DFT results

[LDA] Fe2ScTi (No. 123): total magnetic moment = 0.34 μB per formula unit
[r²SCAN] Co2MnNiSb3V2 (No. 44): total magnetic moment = 6.00 μB per formula unit
[r²SCAN+rVV10] GaMn3RuSb5 (No. 186): total magnetic moment = 0.00 μB per formula unit
[r²SCAN] BCo3GdZn (No. 191): total magnetic moment = 4.85 μB per formula unit
[PBE+U] 2H-barium nickelate (No. 194): total magnetic moment = 0.00 μB per formula unit
[r²SCAN+rVV10] SrCaSb (I4/mmm): total magnetic moment = 0.00 μB per formula unit
[r²SCAN] CaZn(SeO3)2 (P21/c): total magnetic moment = 0.00 μB per formula unit
[HISS] BaCo2O3 (No. 10) (remark: another spin order may be lower): total magnetic moment = 2.00 μB per formula unit